Simulation summary

Q: What does r²SCAN give for the (101) surface of Ba6Fe8S15 in I4/m (top layer half a layer of S, then Fe)?
A: The sphere-integrated magnetisation of the outermost iron atoms is 3.00 μ_B.

Q: What does r²SCAN give for the (001) surface of YbF3 in Pnma (ending in 2 F over F)?
A: The sphere-integrated magnetisation of the outermost ytterbium atoms is 0.96 μ_B.

Task: estimate the r²SCAN+U result for the (110) surface of Sr2CoSi2O7 in P-421m (ending in half a plane of Co over 2 O).
Answer: sphere-integrated magnetisation of the outermost cobalt atoms 2.55 μ_B